DFT results

Crystal; Symmetry; Theory; Result
InGaP2; P3m1; GFN1-xTB (tight binding); "conventional cell volume 96.47 Å³; number of atoms in the cell 4"
half-Heusler ZrNiGe; F-43m; PET-OMat-S (machine-learned potential); "conventional cell volume 203.1 Å³; number of formula units Z 4"